{"formula": "K2DySbTe4", "sg": "P2/m", "xc": "r2SCAN+rVV10", "electric field gradient (EFG) Vzz at antimony nuclei [×10²¹ V/m²]": 2.30, "asymmetry parameter of the electric field gradient at Sb": 0.59, "abs(CQ) for Sb [MHz]": 30.3, "highest Sb NQR frequency [MHz]": 8.57}
{"formula": "YRuP", "sg": "#62", "xc": "DFT-r2SCAN", "electric field gradient (EFG) Vzz at yttrium nuclei [×10²¹ V/m²]": -3.44, "asymmetry parameter of the electric field gradient at Y": 0.66, "electric field gradient (EFG) Vzz at ruthenium nuclei [×10²¹ V/m²]": 6.97, "asymmetry parameter of the electric field gradient at Ru": 0.15, "abs(CQ) for Ru [MHz]": 77.6, "highest Ru NQR frequency [MHz]": 23.2}
{"formula": "Y2CuAu4Al3", "sg": "#115", "xc": "DFT-r2SCAN", "electric field gradient (EFG) Vzz at yttrium nuclei [×10²¹ V/m²]": 2.85, "asymmetry parameter of the electric field gradient at Y": 0.14, "electric field gradient (EFG) Vzz at copper nuclei [×10²¹ V/m²]": 0.68, "asymmetry parameter of the electric field gradient at Cu": 0.00, "abs(CQ) for Cu [MHz]": 3.60, "highest Cu NQR frequency [MHz]": 1.80}
{"formula": "VFeNi2", "sg": "#123", "xc": "DFT-r2SCAN", "electric field gradient (EFG) Vzz at nickel nuclei [×10²¹ V/m²]": -1.32, "asymmetry parameter of the electric field gradient at Ni": 0.32, "abs(CQ) for Ni [MHz]": 5.19, "highest Ni NQR frequency [MHz]": 2.64}
{"formula": "Ag3SeF", "sg": "#14", "xc": "DFT-r2SCAN", "electric field gradient (EFG) Vzz at selenium nuclei [×10²¹ V/m²]": 9.85, "asymmetry parameter of the electric field gradient at Se": 0.92, "electric field gradient (EFG) Vzz at fluorine nuclei [×10²¹ V/m²]": -2.66, "asymmetry parameter of the electric field gradient at F": 0.79}
{"formula": "Ca3Ag2Ge4", "sg": "#12", "xc": "DFT-r2SCAN", "electric field gradient (EFG) Vzz at silver nuclei [×10²¹ V/m²]": -3.17, "asymmetry parameter of the electric field gradient at Ag": 0.95}
{"formula": "Sr3CaMg4", "sg": "#123", "xc": "DFT-r2SCAN", "electric field gradient (EFG) Vzz at calcium nuclei [×10²¹ V/m²]": 0.64, "asymmetry parameter of the electric field gradient at Ca": 0.00, "abs(CQ) for Ca [MHz]": 0.631, "highest Ca NQR frequency [MHz]": 0.135}
{"formula": "iron(III) borate", "sg": "#62", "xc": "r2SCAN+U", "electric field gradient (EFG) Vzz at iron nuclei [×10²¹ V/m²]": -3.43, "asymmetry parameter of the electric field gradient at Fe": 0.99, "electric field gradient (EFG) Vzz at boron nuclei [×10²¹ V/m²]": 2.90, "asymmetry parameter of the electric field gradient at B": 0.11, "abs(CQ) for B [MHz]": 2.85, "highest B NQR frequency [MHz]": 1.43}
{"formula": "SrIr2InSn", "sg": "#129", "xc": "DFT-r2SCAN", "electric field gradient (EFG) Vzz at strontium nuclei [×10²¹ V/m²]": 2.19, "asymmetry parameter of the electric field gradient at Sr": 0.00, "abs(CQ) for Sr [MHz]": 16.1, "highest Sr NQR frequency [MHz]": 2.69, "electric field gradient (EFG) Vzz at indium nuclei [×10²¹ V/m²]": -1.55, "asymmetry parameter of the electric field gradient at In": 0.00}
{"formula": "PbIn2ThBr8", "sg": "#10", "xc": "r2SCAN+rVV10", "electric field gradient (EFG) Vzz at thorium nuclei [×10²¹ V/m²]": -18.0, "asymmetry parameter of the electric field gradient at Th": 0.85, "abs(CQ) for Th [MHz]": 1352, "highest Th NQR frequency [MHz]": 367}
{"formula": "ZnTiSb2O6", "sg": "Pm", "xc": "DFT-r2SCAN", "electric field gradient (EFG) Vzz at zinc nuclei [×10²¹ V/m²]": 6.76, "asymmetry parameter of the electric field gradient at Zn": 0.78, "abs(CQ) for Zn [MHz]": 20.0, "highest Zn NQR frequency [MHz]": 5.47, "electric field gradient (EFG) Vzz at titanium nuclei [×10²¹ V/m²]": 4.15, "asymmetry parameter of the electric field gradient at Ti": 0.01}
{"formula": "CsAcO2", "sg": "#194", "xc": "DFT-r2SCAN", "electric field gradient (EFG) Vzz at cesium nuclei [×10²¹ V/m²]": -16.6, "asymmetry parameter of the electric field gradient at Cs": 0.00, "abs(CQ) for Cs [MHz]": 1.38, "highest Cs NQR frequency [MHz]": 0.296, "electric field gradient (EFG) Vzz at actinium nuclei [×10²¹ V/m²]": 46.6, "asymmetry parameter of the electric field gradient at Ac": 0.00}
{"formula": "Hf2ZrAuN", "sg": "#123", "xc": "DFT-r2SCAN", "electric field gradient (EFG) Vzz at zirconium nuclei [×10²¹ V/m²]": -13.4, "asymmetry parameter of the electric field gradient at Zr": 0.00}
{"formula": "CdZnSe2", "sg": "#31", "xc": "r2SCAN+rVV10", "electric field gradient (EFG) Vzz at cadmium nuclei [×10²¹ V/m²]": -2.16, "asymmetry parameter of the electric field gradient at Cd": 0.00, "electric field gradient (EFG) Vzz at zinc nuclei [×10²¹ V/m²]": -0.62, "asymmetry parameter of the electric field gradient at Zn": 0.67, "abs(CQ) for Zn [MHz]": 1.82, "highest Zn NQR frequency [MHz]": 0.509}
{"formula": "CoNi", "sg": "#62", "xc": "DFT-r2SCAN", "electric field gradient (EFG) Vzz at cobalt nuclei [×10²¹ V/m²]": 0.46, "asymmetry parameter of the electric field gradient at Co": 0.67, "abs(CQ) for Co [MHz]": 4.69, "highest Co NQR frequency [MHz]": 0.957, "electric field gradient (EFG) Vzz at nickel nuclei [×10²¹ V/m²]": 0.20, "asymmetry parameter of the electric field gradient at Ni": 0.39}
{"formula": "MnIrSi", "sg": "#189", "xc": "DFT-r2SCAN", "electric field gradient (EFG) Vzz at manganese nuclei [×10²¹ V/m²]": -2.19, "abs(CQ) for Mn [MHz]": 17.5, "highest Mn NQR frequency [MHz]": 5.07}
{"formula": "Ag3Zn2Ga6", "sg": "#166", "xc": "DFT-r2SCAN", "electric field gradient (EFG) Vzz at zinc nuclei [×10²¹ V/m²]": -3.78, "asymmetry parameter of the electric field gradient at Zn": 0.00, "abs(CQ) for Zn [MHz]": 11.1, "highest Zn NQR frequency [MHz]": 3.34}
{"formula": "Li4TaN3", "sg": "#73", "xc": "DFT-r2SCAN", "electric field gradient (EFG) Vzz at tantalum nuclei [×10²¹ V/m²]": 12.9, "asymmetry parameter of the electric field gradient at Ta": 0.35, "abs(CQ) for Ta [MHz]": 992, "highest Ta NQR frequency [MHz]": 210}
{"formula": "ScMn3B2", "sg": "#191", "xc": "DFT-r2SCAN", "electric field gradient (EFG) Vzz at scandium nuclei [×10²¹ V/m²]": -0.64, "asymmetry parameter of the electric field gradient at Sc": 0.00, "abs(CQ) for Sc [MHz]": 3.39, "highest Sc NQR frequency [MHz]": 0.726, "electric field gradient (EFG) Vzz at manganese nuclei [×10²¹ V/m²]": -6.93, "asymmetry parameter of the electric field gradient at Mn": 0.09}
{"formula": "NiCr3(PO4)6", "sg": "P1", "xc": "r2SCAN+U", "electric field gradient (EFG) Vzz at nickel nuclei [×10²¹ V/m²]": -0.37, "asymmetry parameter of the electric field gradient at Ni": 0.43, "abs(CQ) for Ni [MHz]": 1.46, "highest Ni NQR frequency [MHz]": 0.754}
{"formula": "In3GaSn3", "sg": "#2", "xc": "DFT-r2SCAN", "electric field gradient (EFG) Vzz at gallium nuclei [×10²¹ V/m²]": -4.14, "asymmetry parameter of the electric field gradient at Ga": 0.34, "abs(CQ) for Ga [MHz]": 17.1, "highest Ga NQR frequency [MHz]": 8.73}
{"formula": "V2CrGa", "sg": "#40", "xc": "DFT-r2SCAN", "electric field gradient (EFG) Vzz at chromium nuclei [×10²¹ V/m²]": 1.58, "asymmetry parameter of the electric field gradient at Cr": 0.80, "abs(CQ) for Cr [MHz]": 5.73, "highest Cr NQR frequency [MHz]": 3.16, "electric field gradient (EFG) Vzz at gallium nuclei [×10²¹ V/m²]": 1.56, "asymmetry parameter of the electric field gradient at Ga": 0.89}
{"formula": "Ca2Rh2Zn", "sg": "C2/c", "xc": "DFT-r2SCAN", "electric field gradient (EFG) Vzz at zinc nuclei [×10²¹ V/m²]": -6.04, "asymmetry parameter of the electric field gradient at Zn": 0.51, "abs(CQ) for Zn [MHz]": 17.8, "highest Zn NQR frequency [MHz]": 5.11}
{"formula": "CeTiO3Br", "sg": "#12", "xc": "r2SCAN+U", "electric field gradient (EFG) Vzz at titanium nuclei [×10²¹ V/m²]": 5.84, "asymmetry parameter of the electric field gradient at Ti": 0.34, "abs(CQ) for Ti [MHz]": 34.9, "highest Ti NQR frequency [MHz]": 7.38, "electric field gradient (EFG) Vzz at bromine nuclei [×10²¹ V/m²]": -3.55, "asymmetry parameter of the electric field gradient at Br": 0.94}
{"formula": "Tl2Ag2TiSe4", "sg": "#21", "xc": "r2SCAN+rVV10", "electric field gradient (EFG) Vzz at thallium nuclei [×10²¹ V/m²]": 8.22, "asymmetry parameter of the electric field gradient at Tl": 0.61, "electric field gradient (EFG) Vzz at titanium nuclei [×10²¹ V/m²]": -1.33, "asymmetry parameter of the electric field gradient at Ti": 0.06, "abs(CQ) for Ti [MHz]": 7.92, "highest Ti NQR frequency [MHz]": 1.70}
{"formula": "RbTl(HF2)2", "sg": "I422", "xc": "DFT-r2SCAN", "electric field gradient (EFG) Vzz at hydrogen nuclei [×10²¹ V/m²]": 0.79, "asymmetry parameter of the electric field gradient at H": 0.04, "abs(CQ) for H [MHz]": 0.054, "highest H NQR frequency [MHz]": 0.041, "electric field gradient (EFG) Vzz at fluorine nuclei [×10²¹ V/m²]": 9.67, "asymmetry parameter of the electric field gradient at F": 0.20}
{"formula": "Y2RuZn3", "sg": "#166", "xc": "DFT-r2SCAN", "electric field gradient (EFG) Vzz at yttrium nuclei [×10²¹ V/m²]": 3.45, "asymmetry parameter of the electric field gradient at Y": 0.00, "electric field gradient (EFG) Vzz at ruthenium nuclei [×10²¹ V/m²]": 1.48, "asymmetry parameter of the electric field gradient at Ru": 0.00, "abs(CQ) for Ru [MHz]": 16.5, "highest Ru NQR frequency [MHz]": 4.94}
{"formula": "LaCuAl", "sg": "#12", "xc": "DFT-r2SCAN", "electric field gradient (EFG) Vzz at lanthanum nuclei [×10²¹ V/m²]": 14.0, "asymmetry parameter of the electric field gradient at La": 0.04, "abs(CQ) for La [MHz]": 69.9, "highest La NQR frequency [MHz]": 15.0, "electric field gradient (EFG) Vzz at copper nuclei [×10²¹ V/m²]": 8.18, "asymmetry parameter of the electric field gradient at Cu": 0.18}
{"formula": "Fr2CuI5", "sg": "Fmmm", "xc": "r2SCAN+rVV10", "electric field gradient (EFG) Vzz at francium nuclei [×10²¹ V/m²]": 6.01, "asymmetry parameter of the electric field gradient at Fr": 0.27, "electric field gradient (EFG) Vzz at copper nuclei [×10²¹ V/m²]": -6.78, "asymmetry parameter of the electric field gradient at Cu": 0.52, "abs(CQ) for Cu [MHz]": 36.1, "highest Cu NQR frequency [MHz]": 18.8}
{"formula": "Ag2FeSiS4", "sg": "#7", "xc": "DFT-r2SCAN", "electric field gradient (EFG) Vzz at iron nuclei [×10²¹ V/m²]": 12.8, "asymmetry parameter of the electric field gradient at Fe": 0.87, "electric field gradient (EFG) Vzz at silicon nuclei [×10²¹ V/m²]": -0.114, "asymmetry parameter of the electric field gradient at Si": 0.89}
{"formula": "W2MoAl", "sg": "#131", "xc": "DFT-r2SCAN", "electric field gradient (EFG) Vzz at tungsten nuclei [×10²¹ V/m²]": 7.08, "asymmetry parameter of the electric field gradient at W": 0.57, "electric field gradient (EFG) Vzz at molybdenum nuclei [×10²¹ V/m²]": 8.81, "asymmetry parameter of the electric field gradient at Mo": 0.00, "abs(CQ) for Mo [MHz]": 4.69, "highest Mo NQR frequency [MHz]": 1.41}
{"formula": "C7H10ClN3O3S", "sg": "#2", "xc": "r2SCAN+rVV10", "electric field gradient (EFG) Vzz at sulfur nuclei [×10²¹ V/m²]": -0.63, "asymmetry parameter of the electric field gradient at S": 0.73, "abs(CQ) for S [MHz]": 1.06, "highest S NQR frequency [MHz]": 0.575, "electric field gradient (EFG) Vzz at chlorine nuclei [×10²¹ V/m²]": 35.8, "asymmetry parameter of the electric field gradient at Cl": 0.17}